Simulation summary

We ran r2SCAN meta-GGA on Nb2Fe3Ge [R-3m] and found that its nearest neighbours (Fe–Fe) is 2.43 Å, its nearest neighbours (Fe–Ge) is 2.48 Å and its nearest neighbours (Nb–Ge) is 2.85 Å.
When Li2Pd5P3 [Cmc21] is calculated with r2SCAN meta-GGA, the volume is 14.8 Å³ per atom.